First-principles data

[r²SCAN shifted to the HSE06 gap] KGdGe2O6 (space group C2/c): static refractive index n(0) = 1.74, high-frequency dielectric constant ε∞ = 3.02, refractive index at 589 nm = 1.76, long-wavelength birefringence = 0.040, refractive-index anisotropy at 589 nm = 0.042, Vd = 50
[r2SCAN] O4 Pd1 Sb1 (space group Cmmm): Pd-projected spin moment magnitude from a calculation with spin-orbit coupling = 0.48 μB
[r2SCAN] Li5Sn2 (space group R-3m): electric field gradient Vzz at Sn = 11.5 ×10²¹ V/m², asymmetry parameter η of the Sn EFG tensor = 0.00
[r²SCAN+rVV10 shifted to the HSE06 gap] C9H7Mo2N7O6 (space group P-1): direct-transition absorption onset at α = 1 × 10⁴ cm⁻¹ = 3.15 eV, calculated absorption onset energy minus bandgap = 0.16 eV, direct-transition absorption onset at α = 10 × 10⁴ cm⁻¹ = 4.31 eV, direct absorption coefficient at 589 nm = 0.00 per μm, ideal solar cell efficiency for a 0.5 μm thick absorber with direct absorption only = 1.6 %